Calculated properties

Formula & Symmetry & Method & Remark & Result \\
\hline
CaMg$_{2}$P$_{2}$ & P$\bar{3}$m1, no. 164 & r2SCAN + spin-orbit coupling & - & undoped a-axis Seebeck coefficient at 900 K -647 μV/K; intrinsic S$_{cc}$(900 K) 638 μV/K \\
B2 OsTi & - & HSE06 + spin-orbit coupling & - & Seebeck coefficient at zero doping and T = 300 K -1 μV/K; Seebeck coefficient at zero doping and T = 600 K -1 μV/K; Seebeck coefficient at zero doping and T = 900 K 1 μV/K \\
Ba$_{5}$Cd$_{2}$O$_{2}$Sb$_{4}$ & C2/m, no. 12 & r2SCAN + spin-orbit coupling & The undoped crystal's own electrons and holes change the coefficient by 10 μV/K or more up to 10¹⁸ per cm³ at 300 K, up to 10²⁰ at 600 K and up to 10²⁰ at 900 K, and the second set's often at heavier doping and lower temperature too. Those values, of which some even have their sign reversed, hang on the gap, and on giving electrons and holes the same relaxation time. r2SCAN usually makes a gap too narrow. HSE06 gives these bands a gap of 0.37 eV & Seebeck coefficient at zero doping and T = 300 K -16 μV/K; Seebeck coefficient at zero doping and T = 600 K -76 μV/K; Seebeck coefficient at zero doping and T = 900 K -90 μV/K \\
arsenopyrite-type P$_{2}$Rh & P2$_{1}$/c, no. 14 & HSE06 + spin-orbit coupling & - & intrinsic Seebeck coefficient along the direction of highest electrical conductivity at 600 K 529 μV/K; intrinsic Seebeck coefficient along the direction of highest electrical conductivity at 900 K 360 μV/K; Seebeck coefficient S of the undoped material at 600 K along the axis of second-highest conductivity 606 μV/K; Seebeck coefficient S of the undoped material at 900 K along the axis of second-highest conductivity 426 μV/K; Seebeck coefficient S of the undoped material at 600 K along the principal axis of lowest conductivity 377 μV/K; Seebeck coefficient S of the undoped material at 900 K along the principal axis of lowest conductivity 274 μV/K \\
Sc2Rh5GaB2 & P4/mbm & r2SCAN + spin-orbit coupling & The undoped crystal's own electrons and holes change the coefficient by 10 μV/K or more up to 10²¹ per cm³ at 300 K, up to 10²¹ at 600 K and up to 10²¹ at 900 K, and the second set's often at heavier doping and lower temperature too. Those values hang on the overlap, and on giving electrons and holes the same relaxation time. r2SCAN can close a real gap. HSE06 gives these bands no gap & Seebeck coefficient at zero doping and T = 300 K 23 μV/K; Seebeck coefficient at zero doping and T = 600 K 36 μV/K; Seebeck coefficient at zero doping and T = 900 K 37 μV/K \\
Ba$_{3}$Se$_{7}$Th & Imm2, no. 44 & r2SCAN + spin-orbit coupling & The undoped crystal's own electrons and holes change the coefficient by 10 μV/K or more up to 10¹⁹ per cm³ at 900 K, and the second set's often at heavier doping and lower temperature too. Those values hang on the gap, and on giving electrons and holes the same relaxation time. r2SCAN usually makes a gap too narrow. HSE06 gives these bands a gap of 1.72 eV & undoped a-axis Seebeck coefficient at 600 K -990 μV/K; undoped a-axis Seebeck coefficient at 900 K -711 μV/K; S$_{b}$ (undoped, 600 K) 1188 μV/K; S$_{b}$ (undoped, 900 K) 855 μV/K; intrinsic S$_{cc}$(600 K) -851 μV/K; intrinsic S$_{cc}$(900 K) -541 μV/K \\
KZn4P3 & R-3m & HSE06 + spin-orbit coupling & - & Seebeck coefficient at zero doping and T = 600 K -363 μV/K; Seebeck coefficient at zero doping and T = 900 K -275 μV/K \\
AuGeLu & P6$_{3}$mc, no. 186 & r2SCAN + spin-orbit coupling & The undoped crystal's own electrons and holes change the coefficient by 10 μV/K or more up to 10²⁰ per cm³ at 300 K, up to 10²⁰ at 600 K and up to 10²⁰ at 900 K, and the second set's often at heavier doping and lower temperature too. Those values, of which some even have their sign reversed, hang on the overlap, and on giving electrons and holes the same relaxation time. r2SCAN can close a real gap & undoped a-axis Seebeck coefficient at 300 K -43 μV/K; undoped a-axis Seebeck coefficient at 600 K -45 μV/K; undoped a-axis Seebeck coefficient at 900 K -36 μV/K; intrinsic S$_{cc}$(300 K) -55 μV/K; intrinsic S$_{cc}$(600 K) -71 μV/K; intrinsic S$_{cc}$(900 K) -64 μV/K \\
InS & R-3m & r2SCAN + spin-orbit coupling & - & undoped a-axis Seebeck coefficient at 600 K -864 μV/K; undoped a-axis Seebeck coefficient at 900 K -578 μV/K; intrinsic S$_{cc}$(900 K) 24 μV/K \\
B$_{2}$NiW$_{2}$ & Immm, no. 71 & HSE06 + spin-orbit coupling & - & undoped a-axis Seebeck coefficient at 300 K 21 μV/K; undoped a-axis Seebeck coefficient at 600 K 38 μV/K; undoped a-axis Seebeck coefficient at 900 K 41 μV/K; S$_{b}$ (undoped, 300 K) -16 μV/K; S$_{b}$ (undoped, 600 K) -6 μV/K; S$_{b}$ (undoped, 900 K) 18 μV/K \\
Al$_{2}$BaSi$_{2}$ & Pnma, no. 62 & r2SCAN + spin-orbit coupling & The undoped crystal's own electrons and holes change the coefficient by 10 μV/K or more up to 10²⁰ per cm³ at 300 K, up to 10²⁰ at 600 K and up to 10²¹ at 900 K, and the second set's often at heavier doping and lower temperature too. Those values, of which some even have their sign reversed, hang on the overlap, and on giving electrons and holes the same relaxation time. r2SCAN can close a real gap. HSE06 gives these bands no gap & intrinsic S$_{cc}$(300 K) 22 μV/K; intrinsic S$_{cc}$(600 K) 32 μV/K; intrinsic S$_{cc}$(900 K) 43 μV/K \\
anti-Ruddlesden-Popper Ba$_{4}$Bi$_{2}$O & - & HSE06 + spin-orbit coupling & - & undoped a-axis Seebeck coefficient at 300 K 112 μV/K; undoped a-axis Seebeck coefficient at 600 K 62 μV/K; undoped a-axis Seebeck coefficient at 900 K 31 μV/K; intrinsic S$_{cc}$(300 K) -679 μV/K; intrinsic S$_{cc}$(600 K) -449 μV/K; intrinsic S$_{cc}$(900 K) -294 μV/K \\
MgCdSi2As4 & I-4 & HSE06 + spin-orbit coupling & - & Seebeck coefficient at zero doping and T = 900 K -349 μV/K \\
AgPrSn & P6$_{3}$mc, no. 186 & r2SCAN + spin-orbit coupling & The undoped crystal's own electrons and holes change the coefficient by 10 μV/K or more up to 10²⁰ per cm³ at 300 K, up to 10²⁰ at 600 K and up to 10²⁰ at 900 K, and the second set's often at heavier doping and lower temperature too. Those values, of which some even have their sign reversed, hang on the overlap, and on giving electrons and holes the same relaxation time. r2SCAN can close a real gap. In the DFT code and without spin-orbit coupling, HSE06 gives these bands no gap & Seebeck coefficient at zero doping and T = 300 K -21 μV/K; Seebeck coefficient at zero doping and T = 600 K -30 μV/K; Seebeck coefficient at zero doping and T = 900 K -31 μV/K \\
Ag2GeTe3 & Cc & HSE06 + spin-orbit coupling & - & Seebeck coefficient S of the undoped material at 300 K along the principal axis of lowest conductivity -364 μV/K; Seebeck coefficient S of the undoped material at 600 K along the principal axis of lowest conductivity -211 μV/K; Seebeck coefficient S of the undoped material at 900 K along the principal axis of lowest conductivity -74 μV/K \\
CoP$_{3}$ & Im$\bar{3}$, no. 204 & r2SCAN + spin-orbit coupling & The undoped crystal's own electrons and holes change the coefficient by 10 μV/K or more up to 10¹⁹ per cm³ at 300 K, up to 10¹⁹ at 600 K and up to 10²⁰ at 900 K, and the second set's often at heavier doping and lower temperature too. Those values hang on the overlap, and on giving electrons and holes the same relaxation time. r2SCAN can close a real gap. HSE06 gives these bands a gap of 0.17 eV & Seebeck coefficient at zero doping and T = 300 K -3 μV/K; Seebeck coefficient at zero doping and T = 600 K 8 μV/K; Seebeck coefficient at zero doping and T = 900 K 11 μV/K \\
KPrTe$_{2}$ & R$\bar{3}$m, no. 166 & DFT-HSE06 & - & Seebeck coefficient at zero doping and T = 900 K -198 μV/K \\
CuDySn & P6$_{3}$/mmc, no. 194 & r2SCAN + spin-orbit coupling & The undoped crystal's own electrons and holes change the coefficient by 10 μV/K or more up to 10²¹ per cm³ at 300 K, up to 10²¹ at 600 K and up to 10²¹ at 900 K, and the second set's often at heavier doping and lower temperature too. Those values, of which some even have their sign reversed, hang on the overlap, and on giving electrons and holes the same relaxation time. r2SCAN can close a real gap. In the DFT code and without spin-orbit coupling, HSE06 gives these bands no gap & undoped a-axis Seebeck coefficient at 300 K -5 μV/K; undoped a-axis Seebeck coefficient at 600 K -11 μV/K; undoped a-axis Seebeck coefficient at 900 K -15 μV/K; intrinsic S$_{cc}$(300 K) 7 μV/K; intrinsic S$_{cc}$(600 K) 12 μV/K; intrinsic S$_{cc}$(900 K) 11 μV/K \\
Au$_{7}$Rb$_{3}$ & Cmmm, no. 65 & r2SCAN + spin-orbit coupling & The undoped crystal's own electrons and holes change the coefficient by 10 μV/K or more up to 10²¹ per cm³ at 300 K, up to 10²¹ at 600 K and up to 10²¹ at 900 K, and the second set's often at heavier doping and lower temperature too. Those values, of which some even have their sign reversed, hang on the overlap, and on giving electrons and holes the same relaxation time. r2SCAN can close a real gap. HSE06 gives these bands no gap & Seebeck coefficient at zero doping and T = 300 K -2 μV/K; Seebeck coefficient at zero doping and T = 600 K -3 μV/K; Seebeck coefficient at zero doping and T = 900 K -2 μV/K \\
CuPt$_{2}$S$_{4}$ & P2/m, no. 10 & r2SCAN + spin-orbit coupling & The undoped crystal's own electrons and holes change the coefficient by 10 μV/K or more up to 10¹⁹ per cm³ at 600 K and up to 10²⁰ at 900 K, and the second set's often at heavier doping and lower temperature too. Those values, of which some even have their sign reversed, hang on the gap, and on giving electrons and holes the same relaxation time. r2SCAN usually makes a gap too narrow. HSE06 gives these bands a gap of 0.98 eV & Seebeck coefficient at zero doping and T = 300 K -241 μV/K; Seebeck coefficient at zero doping and T = 600 K -125 μV/K; Seebeck coefficient at zero doping and T = 900 K -91 μV/K \\
As$_{2}$PtSi$_{3}$ & P1, no. 1 & HSE06 + spin-orbit coupling & - & intrinsic Seebeck coefficient along the direction of highest electrical conductivity at 600 K -408 μV/K; intrinsic Seebeck coefficient along the direction of highest electrical conductivity at 900 K -300 μV/K; Seebeck coefficient S of the undoped material at 600 K along the axis of second-highest conductivity 163 μV/K; Seebeck coefficient S of the undoped material at 600 K along the principal axis of lowest conductivity -319 μV/K; Seebeck coefficient S of the undoped material at 900 K along the principal axis of lowest conductivity -244 μV/K \\
CaGeZn & P6$_{3}$/mmc, no. 194 & r2SCAN + spin-orbit coupling & The undoped crystal's own electrons and holes change the coefficient by 10 μV/K or more up to 10²⁰ per cm³ at 300 K, up to 10²⁰ at 600 K and up to 10²⁰ at 900 K, and the second set's often at heavier doping and lower temperature too. Those values, of which some even have their sign reversed, hang on the overlap, and on giving electrons and holes the same relaxation time. r2SCAN can close a real gap. HSE06 gives these bands no gap & Seebeck coefficient at zero doping and T = 300 K -25 μV/K; Seebeck coefficient at zero doping and T = 600 K -28 μV/K; Seebeck coefficient at zero doping and T = 900 K -26 μV/K \\
BeCdTe$_{2}$ & Cm, no. 8 & r2SCAN + spin-orbit coupling & - & Seebeck coefficient S of the undoped material at 900 K along the axis of second-highest conductivity -676 μV/K \\
Cs2Pd3Se4 & Fmmm & r2SCAN + spin-orbit coupling & The undoped crystal's own electrons and holes change the coefficient by 10 μV/K or more up to 10¹⁸ per cm³ at 900 K, and the second set's often at heavier doping and lower temperature too. Those values hang on the gap, and on giving electrons and holes the same relaxation time. r2SCAN usually makes a gap too narrow. HSE06 gives these bands a gap of 1.80 eV & Seebeck coefficient at zero doping and T = 600 K -404 μV/K; Seebeck coefficient at zero doping and T = 900 K -339 μV/K \\